Ti9Ni7Ge8 (Pm, no. 6), neutral vacant Ti site, Ti-rich conditions / r2SCAN meta-GGA / formation enthalpy 0.67 eV
YAl3O6 (C2/c, no. 15), neutral vacant O site, 8f site at (0.14, -0.03, 0.53), O-rich conditions / r2SCAN meta-GGA / formation enthalpy 6.54 eV
LaAgTiO4 (P4/nmm, no. 129), neutral vacant Ag site, Ag-rich conditions / r2SCAN meta-GGA / formation enthalpy 0.59 eV
NbCoP (P31m, no. 157), neutral vacant Nb site, 27-site supercell, all Δμ = 0 relative to the elemental phases / MACE-MPA-0 (machine-learned potential) / formation enthalpy 1.97 eV
LaYO3 (Ibca, no. 73), neutral vacant Y site, lattice site 8e, (x, y, z) = (0, 0.25, 0.28), at the Y-rich chemical potential / r2SCAN meta-GGA / formation enthalpy 12.68 eV
Ca10Al6Ge9 (R-3m, no. 166), neutral vacant Al site, 18h site at (0.07, 0.93, 0.64), Al-rich conditions / r2SCAN meta-GGA / formation enthalpy 1.07 eV
BaPtPd2 (C2/m, no. 12), neutral N interstitial, 36-site supercell, all Δμ = 0 relative to the elemental phases / DFT (PBEsol) / formation enthalpy 1.22 eV
ScHf2Fe9 (R-3m, no. 166), neutral Hf-on-Fe antisite (site 2 of 3), 36-site supercell, all Δμ = 0 relative to the elemental phases / DFT (PBEsol) (remark: doubtful: it relaxed to a cell whose proportions differ from the given one's by over 8%) / formation enthalpy 0.56 eV
Sr4SbTe3 (Pm-3m, no. 221), neutral vacant Te site, 32-site supercell, all Δμ = 0 relative to the elemental phases / OFR2 / formation enthalpy 1.93 eV
Pm2Ni3OsGe4 (P-4m2, no. 115), neutral vacant Ge site, Wyckoff 1c, x = 0.5, y = 0.5, z = 0.5, germanium-rich / r2SCAN meta-GGA / formation enthalpy 1.81 eV
Ca2AuZn7 (P-4m2, no. 115), neutral vacant Ca site, Ca-rich conditions / r2SCAN meta-GGA / formation enthalpy 3.04 eV
BaNb(PO4)2 (C2/m), neutral Ba vacancy, Ba-rich / r2SCAN meta-GGA / formation enthalpy 5.41 eV
UFe8Al4 (C2/m, no. 12), neutral U-on-Fe antisite (site 2 of 2), 26-site supercell, all Δμ = 0 relative to the elemental phases / r2SCAN meta-GGA (remark: doubtful: it includes the strain energy of another functional's geometry) / formation enthalpy -0.61 eV
Sn3Ge4Si5 (Cm, no. 8), neutral vacant Ge site (site 3 of 4), 24-site supercell, all Δμ = 0 relative to the elemental phases / r2SCAN meta-GGA / formation enthalpy 1.83 eV
ordered Hf0.5Ti0.5N (P63/mmc, no. 194), neutral vacant Ti site, 32-site supercell, all Δμ = 0 relative to the elemental phases / HSE06 hybrid DFT (remark: doubtful: it includes the strain energy of another functional's geometry) / formation enthalpy 3.80 eV
Ba5Ge2Bi (I4/mcm, no. 140), neutral vacant Ge site, 32-site supercell, all Δμ = 0 relative to the elemental phases / r2SCAN+SOC (remark: doubtful: it includes the strain energy of another functional's geometry) / formation enthalpy 2.20 eV
BiInS (C2/m, no. 12), neutral vacant S site, S-rich conditions / r2SCAN+rVV10 / formation enthalpy 2.57 eV
high-BaSi2O5, neutral vacant O site, 8f site at (0.07, 0.12, 0.18), O-rich conditions / r2SCAN meta-GGA / formation enthalpy 5.43 eV
Y3Rh8Ga (Cm, no. 8), neutral vacant Y site (next to 3 Ga, 12 Rh and 1 Y), 36-site supercell, all Δμ = 0 relative to the elemental phases / DFT (PBEsol) / formation enthalpy 3.30 eV
Y10Sn3As3 (P-62m, no. 189), neutral H interstitial, 32-site supercell, all Δμ = 0 relative to the elemental phases / PET-MAD-S 1.6 (machine-learned potential) / formation enthalpy -0.68 eV
NiCuAl4 (P-3m1, no. 164), neutral vacant Cu site, 24-site supercell, all Δμ = 0 relative to the elemental phases / r2SCAN-L (remark: doubtful: it includes the strain energy of another functional's geometry) / formation enthalpy 0.89 eV
Gd2SiO5 (C2/c, no. 15), neutral vacant Gd site, 8f site at (0.04, 0.25, 0.46), Gd-rich conditions / r2SCAN meta-GGA / formation enthalpy 13.38 eV
Zr2MnIr2NiAl2 (P-4m2), neutral Ir vacancy (site 1 of 2), 32-atom cell, from the pure elements / r2SCAN meta-GGA (remark: doubtful: the cells may be in different spin or electronic states, so their differences needn't come from the stated change) / formation enthalpy 1.91 eV
ordered In0.2Ga0.2Al0.6P (Cm, no. 8), neutral vacant P site (site 4 of 5), 30-site supercell, all Δμ = 0 relative to the elemental phases / r2SCAN meta-GGA / formation enthalpy 4.64 eV
MgRh3B (Pm-3m), neutral B vacancy, 35-atom cell, from the pure elements / r2SCAN meta-GGA / formation enthalpy 1.12 eV
CrAg7 (Fm-3m, no. 225), neutral Ag-on-Cr antisite, 32-atom host supercell, Cr-rich regime / DFT (PBEsol) / formation enthalpy -1.50 eV
Ga7As5Sb2 (Cm, no. 8), neutral As-on-Ga antisite (site 2 of 7), 42-site supercell, all Δμ = 0 relative to the elemental phases / SCAN+rVV10 (remark: doubtful: it includes the strain energy of another functional's geometry) / formation enthalpy 2.04 eV
In5AlAs5Sb (P3m1, no. 156), neutral vacant As site (site 5 of 5), 36-site supercell, all Δμ = 0 relative to the elemental phases / OFR2 (remark: doubtful: it includes the strain energy of another functional's geometry) / formation enthalpy 2.91 eV
NaSrVF6 (P312, no. 149), neutral H interstitial, 27-site supercell, all Δμ = 0 relative to the elemental phases / HSE06 hybrid DFT (remark: doubtful: it includes the strain energy of another functional's geometry) / formation enthalpy 2.04 eV
Cd2In2O5 (R3m, no. 160), neutral vacant O site (site 4 of 5), 36-site supercell, all Δμ = 0 relative to the elemental phases / HSE06 hybrid DFT (remark: doubtful: it includes the strain energy of another functional's geometry) / formation enthalpy 2.68 eV
Ni5Ge2 (Cccm, no. 66), neutral vacant Ge site, 28-atom host supercell, Ni-rich regime / r2SCAN meta-GGA / formation enthalpy 1.79 eV
La8Si5As (I-4), neutral As-on-Si antisite (site 1 of 2), 28-atom cell, from the pure elements / HSE06 hybrid DFT (remark: doubtful: it includes the strain energy of another functional's geometry) / formation enthalpy -1.79 eV